When Ba5AgZn4 in P4/mmm is calculated with WC, the unit cell volume is 300.6 Å³, the number of formula units Z is 1 and the volume per atom is 30.06 Å³.